Calculated properties

Crystal & Symmetry & Case & Theory & Remark & Result \\
\hline
Al₄BaS₇ & Pmn2₁, No. 31 & vacant S site, site 2a at 0 0.86 0.52, in the growth that favours it most & r2SCAN with HSE06 band edges & further charges may be stable & formation energy with Fermi level at valence band top (charge +2) -2.18 eV; formation energy with Fermi level at valence band top (charge +1) -0.17 eV; formation energy with Fermi level at valence band top (charge 0) 1.19 eV \\
ordered Mg₀.₄Cd₀.₂Zn₀.₄Te & I4̄m2, No. 119 & substitutional Li on the Mg site & r2SCAN+rVV10 with HSE06 band edges & further charges may be stable & transition level above valence band (0/-1) 0.20 eV; transition level below conduction band (0/-1) 2.13 eV \\
Cu₃Nb₄ & P6/mmm, No. 191 & - & PBEsol & - & bulk modulus 188 GPa \\
C₅H₈LiNO₄ & P1, No. 1 & - & r2SCAN+rVV10 & - & electron effective mass 6.40 electron masses \\